{"formula": "CdIn2S4", "sg": "Fd-3m", "xc": "r2SCAN", "one-dimensional r.m.s. amplitude of vibration of cadmium atoms at 298 K [Å]": 0.112, "one-dimensional r.m.s. amplitude of vibration of indium atoms at 298 K [Å]": 0.107, "one-dimensional r.m.s. amplitude of vibration of sulfur atoms at 298 K [Å]": 0.098}
{"formula": "BaPt2P3", "sg": "P21/c", "xc": "r2SCAN", "one-dimensional r.m.s. amplitude of vibration of barium atoms at 298 K [Å]": 0.143, "one-dimensional r.m.s. amplitude of vibration of platinum atoms at 298 K [Å]": 0.083, "one-dimensional r.m.s. amplitude of vibration of phosphorus atoms at 298 K [Å]": 0.080}